Computed values

r2SCAN+rVV10 predicts that monoclinic Br3In [C2/m] (T/K = 300) has a v_median of heat carriers along the axis of smallest κ of 0.97 km/s and a median heat-carrier lifetime in the least thermally conductive direction of 19 ps.

DFT (r2SCAN) predicts that Ni2Ir [Immm] has a colour parameter L* of 86, a CIELAB a* (+ red, − green) of 2, a b* value of 0.00 and a metric chroma C*_ab of 2.

DFT (r2SCAN) predicts that Ca4Ag2AuZn [R-3m] has a total DOS at the Fermi energy calculated with SOC of 0.71 per eV per atom.

r2SCAN+rVV10 shifted to the HSE06 gap gives triclinic C14H15ClN2O [P-1] an energy at which direct absorption first reaches 1 per micrometre of 2.89 eV, a computed absorption edge offset above E_g of 0.03 eV, an energy at which direct absorption first reaches 10 per micrometre of 2.90 eV, a direct-transition absorption coefficient α(589 nm) of 0.00 per μm and an ideal solar cell efficiency for a 0.5 μm thick absorber with direct absorption only of 4.8 %.